Y3RhPt2Zn2In (#38) by r2SCAN meta-GGA -> field gradient Vzz (Rh) -5.13 ×10²¹ V/m², field gradient Vzz (Zn) 1.79 ×10²¹ V/m², field gradient's asymmetry (Zn) 0.60, quadrupole coupling size (Zn) 5.29 MHz, highest NQR line (Zn) 1.50 MHz